Simulation summary

Within SCAN, manganese gallium nitride in Pm-3m (remark: doubtful) is found to have a unit cell volume (Z = 1) of 59.73 Å³ and a volume per atom of 11.95 Å³.

Within r2SCAN, Rh5Sn2Ge in Pbam is found to have a unit cell volume of 244.8 Å³, a number of formula units Z of 2 and a volume per atom of 15.30 Å³.

ScTe4 in P4/mcc was studied in r2SCAN+rVV10, where its unit cell volume equals 312.0 Å³, its number of atoms in the cell equals 10 and its volume per atom equals 31.20 Å³.

AlMoO3 in P21/m was studied in r2SCAN+U+rVV10, where its unit cell volume (10 atoms) equals 117.7 Å³ and its volume per atom equals 11.77 Å³.